r²SCAN gives Ga₂Zn₃Se₆ (R3) (temp. 600 K) a median mean free path (MFP) of heat-conducting phonons of 64 nm, a median speed of heat-carrying phonons of 2.1 km/s and a median τ of heat-carrying phonons of 26 ps.